{"formula": "Rb3TlCr2O8", "sg": "P-3m1", "xc": "r2SCAN meta-GGA", "conduction-band effective mass [m_e]": 4.90}
{"formula": "KCdSbBr3Cl3", "sg": "P1", "xc": "r2SCAN meta-GGA", "conduction-band effective mass [m_e]": 0.99}
{"formula": "MgCd₃S₃Se", "sg": "Cm, #8", "xc": "r2SCAN meta-GGA", "conduction-band effective mass [m_e]": 0.18}
{"formula": "Rb₂U₃Se₈ (rubidium uranium selenide)", "sg": "C2/m, #12", "xc": "r2SCAN+rVV10", "conduction-band effective mass [m_e]": 0.77}